Computed values

Q: What does r²SCAN give for Ti₂FeAl₂ in I4₁/amd, #141?
A: The reflectance at 450 nm is 56 %, the reflectance at 550 nm is 57 %, the reflectance at 633 nm is 59 % and the reflectance at 650 nm is 60 %.

Q: What does r²SCAN give for YbNiAl2 in Cmcm?
A: The reflectance at 450 nm is 52 %, the reflectance at 550 nm is 50 %, the reflectance at 633 nm is 54 % and the reflectance at 650 nm is 55 %.

Task: estimate the r²SCAN result for Ag₂GaSn in P4/mmm, #123.
Answer: reflectance at 450 nm 70 %, reflectance at 550 nm 71 %, reflectance at 633 nm 73 % and reflectance at 650 nm 75 %

Task: estimate the r²SCAN result for ordered LaGe₁.₅Si₀.₅ in Pmm2, #25.
Answer: reflectance at 450 nm 51 %, reflectance at 550 nm 49 %, reflectance at 633 nm 53 % and reflectance at 650 nm 55 %

Q: What does r²SCAN give for Y₂PdZn₃ in Pmm2, #25?
A: The reflectance at 450 nm is 49 %, the reflectance at 550 nm is 72 %, the reflectance at 633 nm is 74 % and the reflectance at 650 nm is 73 %.

Task: estimate the r²SCAN result for Y₂IrCuC in P4/mmm, #123.
Answer: reflectance at 450 nm 46 %, reflectance at 550 nm 42 %, reflectance at 633 nm 43 % and reflectance at 650 nm 44 %

Task: estimate the r²SCAN result for HfPt₉Sn₂ in P4/mmm, #123.
Answer: reflectance at 450 nm 59 %, reflectance at 550 nm 61 %, reflectance at 633 nm 58 % and reflectance at 650 nm 56 %

Task: estimate the r²SCAN result for BaMg2Ge2 in I4/mmm.
Answer: reflectance at 450 nm 50 %, reflectance at 550 nm 48 %, reflectance at 633 nm 48 % and reflectance at 650 nm 49 %

Task: estimate the r²SCAN result for ZrFe4Ga in F-43m.
Answer: reflectance at 450 nm 49 %, reflectance at 550 nm 57 %, reflectance at 633 nm 55 % and reflectance at 650 nm 54 %

Q: What does r²SCAN give for TiCuAuAl in F4̄3m, #216?
A: The reflectance at 450 nm is 37 %, the reflectance at 550 nm is 36 %, the reflectance at 633 nm is 42 % and the reflectance at 650 nm is 44 %.

Task: estimate the r²SCAN result for Ti5NbGa4 in P4/mmm.
Answer: reflectance at 450 nm 52 %, reflectance at 550 nm 54 %, reflectance at 633 nm 58 % and reflectance at 650 nm 58 %

Q: What does r²SCAN give for LaAg₃Zn in I4mm, #107?
A: The reflectance at 450 nm is 62 %, the reflectance at 550 nm is 64 %, the reflectance at 633 nm is 72 % and the reflectance at 650 nm is 73 %.

Task: estimate the r²SCAN result for La3Cu4Si4 in Immm.
Answer: reflectance at 450 nm 43 %, reflectance at 550 nm 46 %, reflectance at 633 nm 44 % and reflectance at 650 nm 44 %

Task: estimate the r²SCAN result for TiTaMnCo in P4mm, #99.
Answer: reflectance at 450 nm 58 %, reflectance at 550 nm 54 %, reflectance at 633 nm 54 % and reflectance at 650 nm 54 %

Q: What does r²SCAN give for YSc2Ag in Pnma?
A: The reflectance at 450 nm is 50 %, the reflectance at 550 nm is 56 %, the reflectance at 633 nm is 57 % and the reflectance at 650 nm is 56 %.

Task: estimate the r²SCAN result for La₆Mg₂₃Ge in Fm3̄m, #225.
Answer: reflectance at 450 nm 64 %, reflectance at 550 nm 67 %, reflectance at 633 nm 69 % and reflectance at 650 nm 68 %

Task: estimate the r²SCAN result for BaTiRuP₂ in I4̄m2, #119.
Answer: reflectance at 450 nm 37 %, reflectance at 550 nm 38 %, reflectance at 633 nm 46 % and reflectance at 650 nm 46 %

Task: estimate the r²SCAN result for La₄CuAu₃ in Pmm2, #25.
Answer: reflectance at 450 nm 41 %, reflectance at 550 nm 60 %, reflectance at 633 nm 65 % and reflectance at 650 nm 65 %

Q: What does r²SCAN give for PaH₂Te in Pmmn, #59?
A: The reflectance at 450 nm is 44 %, the reflectance at 550 nm is 40 %, the reflectance at 633 nm is 37 % and the reflectance at 650 nm is 36 %.

Q: What does r²SCAN give for Mn2CoGe in P4/mmm?
A: The reflectance at 450 nm is 48 %, the reflectance at 550 nm is 48 %, the reflectance at 633 nm is 51 % and the reflectance at 650 nm is 52 %.

Q: What does r²SCAN give for Sc₃AgAu₂ in P4/mmm, #123?
A: The reflectance at 450 nm is 31 %, the reflectance at 550 nm is 29 %, the reflectance at 633 nm is 48 % and the reflectance at 650 nm is 51 %.

Q: What does r²SCAN give for Sr3Pd4Al2 in C2/m?
A: The reflectance at 450 nm is 44 %, the reflectance at 550 nm is 55 %, the reflectance at 633 nm is 66 % and the reflectance at 650 nm is 68 %.

Q: What does r²SCAN give for SrHfCu₁₀ in Pmmm, #47?
A: The reflectance at 450 nm is 53 %, the reflectance at 550 nm is 59 %, the reflectance at 633 nm is 64 % and the reflectance at 650 nm is 67 %.

Task: estimate the r²SCAN result for TaW in Imma.
Answer: reflectance at 450 nm 51 %, reflectance at 550 nm 53 %, reflectance at 633 nm 56 % and reflectance at 650 nm 57 %